Calculated properties

Q: What does HSE06 give for a Mg-for-Zn substitution in amorphous zinc-tin-oxygen (20 at.% Zn, 20 at.% Sn and 60 at.% O) (site-averaged) (remark: this method failed its lab check; a learned potential made the glass; the carrier often lies away from the defect)?
A: The transition level ε(0/+) measured from the VBM is 0.51 eV and the transition level ε(0/+) measured down from the CBM is 1.99 eV.

Q: What does HSE06 give for an Al-for-Mg substitution in chalcopyrite GeMgP2 (remark: further charges may be stable)?
A: The transition level ε(0/+) measured from the VBM is 2.06 eV and the transition level ε(0/+) measured down from the CBM is 0.04 eV.

Task: estimate the r2SCAN with HSE06 band edges result for an O interstitial in Bi2O6Te (space group P21/c).
Answer: transition level ε(+/2+) measured from the VBM 0.79 eV, transition level ε(+/2+) measured down from the CBM 4.13 eV, transition level ε(0/+) measured from the VBM 1.60 eV, transition level ε(0/+) measured down from the CBM 3.32 eV, transition level ε(2-/0) measured from the VBM 2.48 eV and transition level ε(2-/0) measured down from the CBM 2.43 eV

Q: What does r2SCAN+rVV10 with HSE06 band edges give for interstitial H in CuCdAlTe3 (space group Cm)?
A: The transition level ε(-/+) measured from the VBM is 0.41 eV and the transition level ε(-/+) measured down from the CBM is 1.10 eV.

Q: What does HSE06 give for interstitial H in Cl2NbSe2 (space group P-1)?
A: The transition level ε(0/+) measured from the VBM is 0.48 eV, the transition level ε(0/+) measured down from the CBM is 1.39 eV, the transition level ε(-/0) measured from the VBM is 0.83 eV and the transition level ε(-/0) measured down from the CBM is 1.04 eV.

Task: estimate the DD-RSH-CAM result for Al on the Ca site in brownmillerite Al2Ca2O5.
Answer: transition level ε(-/+) measured from the VBM 5.94 eV and transition level ε(-/+) measured down from the CBM 1.20 eV

Q: What does r2SCAN with HSE06 band edges give for interstitial H in calcio-olivine (Ca2O4Si)?
A: The transition level ε(-/+) measured from the VBM is 3.73 eV and the transition level ε(-/+) measured down from the CBM is 2.20 eV.

Task: estimate the HSE06 result for a N-for-O substitution in calcium scandium titanium oxide CaSc2TiO6 (space group R3) (9b site (0.02, 0.33, 0.12)).
Answer: transition level ε(2+/3+) measured from the VBM 1.94 eV and transition level ε(2+/3+) measured down from the CBM 3.27 eV

Q: What does r2SCAN+rVV10 with HSE06 band edges give for a Dy-for-Cd substitution in As4Cd2SiSn (space group I-4) (2c site (0, 0.5, 0.25)) (remark: 4f levels left out)?
A: The transition level ε(0/+) measured from the VBM is 0.91 eV and the transition level ε(0/+) measured down from the CBM is 0.00 eV.

Q: What does DD-RSH-CAM give for a Li-for-Mg substitution in orthorhombic GeMgN2 (space group Pna21) (remark: further charges may be stable)?
A: The transition level ε(-/0) measured from the VBM is 1.50 eV and the transition level ε(-/0) measured down from the CBM is 3.35 eV.

Task: estimate the DD-RSH-CAM result for a Li-for-Mg substitution in magnesium cadmium sulfide MgCd3S4 (space group P-43m).
Answer: transition level ε(-/+) measured from the VBM 1.03 eV and transition level ε(-/+) measured down from the CBM 2.36 eV

Task: estimate the DD-RSH-CAM result for a Se-site vacancy in AgBi2ClSe3 (space group P21/m) (Wyckoff 2e, x = 0.69, y = 0.25, z = 0.59) (remark: further charges may be stable).
Answer: transition level ε(0/2+) measured from the VBM 0.77 eV and transition level ε(0/2+) measured down from the CBM 0.40 eV

Q: What does DD-RSH-CAM give for F on Se's site in 3R-MoSeS (space group R3m)?
A: The transition level ε(0/+) measured from the VBM is 0.55 eV, the transition level ε(0/+) measured down from the CBM is 0.80 eV, the transition level ε(-/0) measured from the VBM is 1.28 eV and the transition level ε(-/0) measured down from the CBM is 0.07 eV.

Q: What does DD-RSH-CAM give for Mo on As's site in Zn3(AsO4)2 (space group P21/c)?
A: The transition level ε(0/+) measured from the VBM is 4.75 eV, the transition level ε(0/+) measured down from the CBM is 1.98 eV, the transition level ε(-/0) measured from the VBM is 6.50 eV and the transition level ε(-/0) measured down from the CBM is 0.23 eV.

Task: estimate the HSE06 result for an O-site vacancy in indium gallium oxide In7GaO12 (space group C2/c) (on the 8f position with (x, y, z) = (0.13, 0.37, 0.04)) (remark: further charges may be stable).
Answer: transition level ε(+/2+) measured from the VBM 2.56 eV, transition level ε(+/2+) measured down from the CBM 0.10 eV, transition level ε(0/+) measured from the VBM 2.63 eV and transition level ε(0/+) measured down from the CBM 0.02 eV

Task: estimate the DD-RSH-CAM result for a W-for-Ta substitution in bismuth tantalum oxide Bi4Ta2O11 (space group P-1) (Wyck. 2i, x/a = 0.41, y/b = 0.2, z/c = 0.69).
Answer: transition level ε(0/+) measured from the VBM 3.21 eV, transition level ε(0/+) measured down from the CBM 1.46 eV, transition level ε(-/0) measured from the VBM 3.64 eV and transition level ε(-/0) measured down from the CBM 1.03 eV

Q: What does HSE06 give for a Ca-site vacancy in calcium aluminum sulfide CaAl4S7 (space group Pmn21)?
A: The transition level ε(0/2+) measured from the VBM is 1.22 eV, the transition level ε(0/2+) measured down from the CBM is 3.30 eV, the transition level ε(-/0) measured from the VBM is 1.38 eV, the transition level ε(-/0) measured down from the CBM is 3.14 eV, the transition level ε(2-/-) measured from the VBM is 1.52 eV and the transition level ε(2-/-) measured down from the CBM is 3.00 eV.

Q: What does r2SCAN give for the complex formed by a C-for-O substitution and a Ga-for-In substitution in bixbyite In2O3 (remark: C_O–Ga_In(+6) may not be converged)?
A: The transition level ε(4+/6+) measured from the VBM is 0.72 eV.

Q: What does r2SCAN with HSE06 band edges give for interstitial H in beta-C2O4Zn?
A: The transition level ε(-/+) measured from the VBM is 3.19 eV and the transition level ε(-/+) measured down from the CBM is 1.99 eV.

Task: estimate the r2SCAN with HSE06 band edges result for a Mg-for-Ga substitution in chalcopyrite AlGaP2.
Answer: transition level ε(-/0) measured from the VBM 0.08 eV and transition level ε(-/0) measured down from the CBM 2.20 eV

Task: estimate the r2SCAN with HSE06 band edges result for a Tb-for-vanadium substitution in aluminum vanadium oxide AlV3O9 (space group C2/c) (on the 8f position with (x, y, z) = (0.12, 0.1, 0.18)) (remark: 4f levels left out).
Answer: transition level ε(2-/-) measured from the VBM 2.43 eV and transition level ε(2-/-) measured down from the CBM 1.47 eV

Q: What does HSE06 give for the complex formed by a Ge-for-Al substitution and a Li-for-Al substitution in wurtzite AlN (remark: at or just beyond a band edge in HSE06)?
A: The transition level ε(3-/-) measured from the VBM is 5.65 eV and the transition level ε(3-/-) measured down from the CBM is -0.05 eV.

Task: estimate the r2SCAN with HSE06 band edges result for a Zr interstitial in strontium zirconium fluoride SrZrF6 (space group Cmme) (remark: further charges may be stable).
Answer: transition level ε(0/+) measured from the VBM 7.23 eV and transition level ε(0/+) measured down from the CBM 1.49 eV

Task: estimate the HSE06 result for a F-for-O substitution in bridgmanite (MgO3Si) (space group Pnma) (4c site (0.47, 0.25, 0.6)).
Answer: transition level ε(-/+) measured from the VBM 6.95 eV and transition level ε(-/+) measured down from the CBM 0.99 eV

Q: What does r2SCAN+rVV10 with HSE06 band edges give for Mg vacancy in Mg2Cd2TeSe3 (space group C2) (remark: further charges may be stable)?
A: The transition level ε(2-/-) measured from the VBM is 1.44 eV and the transition level ε(2-/-) measured down from the CBM is 0.95 eV.

Q: What does r2SCAN give for a vacancy of Hf next to a vacancy of O in HfZrO4 (space group Pc) (an ordered alloy) (remark: the host may rearrange around v_Hf–v_O(0))?
A: The transition level ε(2-/0) measured from the VBM is 0.63 eV.

Task: estimate the r2SCAN+rVV10 with HSE06 band edges result for a N-for-Se substitution in Ba2Se4Si (space group P21/m) (Wyckoff 4f, x = 0.01, y = 0.51, z = 0.28) (remark: further charges may be stable).
Answer: transition level ε(-/0) measured from the VBM 0.90 eV and transition level ε(-/0) measured down from the CBM 2.35 eV

Task: estimate the DD-RSH-CAM result for a Li-for-Sn substitution in cassiterite (O2Sn) (remark: further charges may be stable).
Answer: transition level ε(2-/-) measured from the VBM 2.93 eV, transition level ε(2-/-) measured down from the CBM 1.21 eV, transition level ε(3-/2-) measured from the VBM 3.19 eV and transition level ε(3-/2-) measured down from the CBM 0.96 eV

Q: What does HSE06 give for the complex formed by a Ca-for-Zr substitution and a Cl-for-O substitution in monoclinic O2Zr?
A: The transition level ε(2-/-) measured from the VBM is 5.05 eV and the transition level ε(2-/-) measured down from the CBM is 0.16 eV.

Q: What does r2SCAN with HSE06 band edges give for interstitial H in BeKO4P (space group Pna21)?
A: The transition level ε(-/+) measured from the VBM is 4.13 eV and the transition level ε(-/+) measured down from the CBM is 3.08 eV.

Task: estimate the HSE06 result for an Al-site vacancy in Ag2Al2SSe3 (space group C2).
Answer: transition level ε(2+/3+) measured from the VBM 0.10 eV, transition level ε(2+/3+) measured down from the CBM 2.40 eV, transition level ε(-/0) measured from the VBM 0.83 eV, transition level ε(-/0) measured down from the CBM 1.67 eV, transition level ε(2-/-) measured from the VBM 1.55 eV and transition level ε(2-/-) measured down from the CBM 0.95 eV

Task: estimate the HSE06 result for Zr on Hf's site in amorphous Hf2Si2O5N2 (mean over sites) (remark: this method failed its lab check in oxides; a learned potential made the glass).
Answer: transition level ε(-/0) measured from the VBM 3.82 eV and transition level ε(-/0) measured down from the CBM 0.57 eV